CrAlF6 (space group R-3, no. 148)
functional: r²SCAN+U and HSE06
static εr: 5

NiMnScP2 (space group I-4m2, no. 119)
functional: DFT (r2SCAN)
unscreened Drude plasma energy: 1.90 eV
minimum Drude plasma frequency over polarization directions: 1.49 eV
lowest plasmon energy: 20.21 eV
plasmonic FOM (−Re ε/Im ε) at 633 nm: 0.13
αs (opaque sample): 45 %
fraction of daylight transmitted by a 10-nm-thick film: 27 %

Sn2TiSr3O9 (space group P-3m1, no. 164)
functional: DFT (r2SCAN)
enthalpy of formation: -2.8 eV/atom

Sr3Ce2PaN6 (space group C2/m)
functional: DFT (r2SCAN)
single-axis rms displacement u_rms (Sr, 0 K): 0.040 angstrom
single-axis rms displacement u_rms (Ce, 0 K): 0.032 angstrom
single-axis rms displacement u_rms (Pa, 0 K): 0.025 angstrom
single-axis rms displacement u_rms (N, 0 K): 0.064 angstrom

AlInAg2O4 (space group P-3m1, no. 164), Mg_In defect
functional: r²SCAN with HSE06 band edges
(0/-) charge transition level above the VBM: 0.18 eV
(0/-) charge transition level below the CBM: 1.86 eV

InB3P3As (space group Cm), at 4 GPa
functional: DFT (PBEsol)
atomic volume: 15 Å3/atom

ZrSe3(001)/ZnAl2Se4(100)
functional: r²SCAN+rVV10 with HSE06 band edges
valence band discontinuity ΔEv (positive if higher in ZrSe3): 1.71 eV
conduction band discontinuity ΔEc (positive if higher in ZrSe3): -0.58 eV

RuSrO3 (space group Cmmm, no. 65), 99Ru Mössbauer parameters
functional: DFT (r2SCAN)
δ(Ru) relative to metallic Ru: -0.28 mm/s
electric quadrupole interaction parameter eQV_zz for ruthenium: -1.47 mm/s
ruthenium electric field gradient (Vzz): -19.0 ×10²¹ V/m²
Ru-site field-gradient asymmetry parameter: 0.02

Rh2AuZn3 (space group Cmmm)
functional: DFT (r2SCAN)
ħω_p: 4.67 eV
vF,rms: 8.37 ×10⁵ m/s
bulk resistivity × electron mean free path: 20.0 ×10⁻¹⁶ Ω m²
lowest free-carrier plasma energy: 4.33 eV
highest plasma frequency ωp in any direction: 5.04 eV
ρ0λ along the best axis: 17.1 ×10⁻¹⁶ Ω m²

Al16Co3Zr4 (space group P4/mmm, no. 123)
functional: DFT (r2SCAN)
average Bader volume per Zr atom: 16.0 Å3
average Bader volume per Co atom: 28.6 Å3
average Bader volume per Al atom: 13.7 Å3

MgHfIrGa (space group F-43m)
functional: MS0
atomic volume: 16 Å3/atom

MnAs(10-10) with a Cu(100) overlayer
functional: r²SCAN+rVV10
work of separation: 2.00 J m⁻²
minimum atom–atom distance between film and substrate: 2.29 angstrom
ΔΦ (Cu relative to MnAs): -0.295 eV

Ni3CuAl4 (space group P4/mmm)
functional: DFT (r2SCAN)
unscreened Drude plasma energy: 6.54 eV
minimum Drude plasma frequency over polarization directions: 6.01 eV
lowest plasmon energy: 17.80 eV
αs (opaque sample): 37 %
fraction of daylight transmitted by a 10-nm-thick film: 23 %
spectral width of the hyperbolic regime: 0.00 eV

Al2ZnNi2 (space group P-3m1, no. 164)
functional: DFT (r2SCAN)
unscreened Drude plasma energy: 6.13 eV
minimum Drude plasma frequency over polarization directions: 5.42 eV
lowest plasmon energy: 16.60 eV
plasmonic FOM (−Re ε/Im ε) at 633 nm: 0.36
αs (opaque sample): 39 %
fraction of daylight transmitted by a 10-nm-thick film: 36 %

low quartz (SiO2), K_i-Zr_Si complex
functional: hybrid DFT (HSE06)
remark: the host may rearrange around Zr_Si–K_i(-1); Zr_Si–K_i(-1) may not be converged
metastable (0/-) charge transition level above the VBM: 6.41 eV
metastable (0/-) charge transition level below the CBM: 1.37 eV

Cr2MoSi6 (space group C222, no. 21), 300 K
functional: DFT (r2SCAN)
upper cut-off frequency enclosing 50% of the integrated spectral thermal conductivity κ(ω): 135 cm⁻¹
upper cut-off frequency enclosing 90% of the integrated spectral thermal conductivity κ(ω): 277 cm⁻¹

NpCs3S4 (space group Cmmm, no. 65)
functional: r²SCAN+rVV10
electron band mass: 5.00 m_0

Nb2Te (space group P4/nmm, no. 129)
functional: HSE06+D3(BJ)
D(E) averaged from about 0.4 eV below to about 0.4 eV above EF: 0.465 states/eV per atom

BaTi4O9 (space group Pmmn), (012) surface, ending in O over Ba (out of BaTi2O), TiO3, Ti, O, O, O, O, Ti2O (out of BaTi2O) and O
functional: DFT (r2SCAN)
occupied surface-state level above the bulk VBM: 0.19 eV
unoccupied surface-state depth (Ec − Ess): 0.14 eV
direction-averaged surface stress (tensile positive): 1.7 N/m

NiLa2Ge3 (space group Pmm2, no. 25)
functional: DFT (r2SCAN)
real part of the relative permittivity at 633 nm: 1.4
Im(ε) at 633 nm: 18

Be2Zn2TeSe3 (space group Pm), +1% biaxial strain in the (100) plane
functional: DFT (r2SCAN)
longest Se–X distance (X = first-shell neighbor): 2.504 angstrom
strain perpendicular to the (100) plane: -0.438 %

MoTaSi (space group Ima2, no. 46)
functional: TPSS
D(E) averaged from about 0.2 eV below to about 0.2 eV above EF: 0.782 states/eV per atom

Sc4MnRuIn2 (space group P4/mmm)
functional: DFT (r2SCAN)
volumetric mass density: 5.82 g cm⁻³
E_compound − E_competing phases: 115 meV/atom
cohesion energy: 4.20 eV/atom
total DOS at the Fermi energy: 0.58 per eV per atom

RbScTeSe (space group P1)
functional: DD-r²SCANH
calculated bandgap energy: 2.3 eV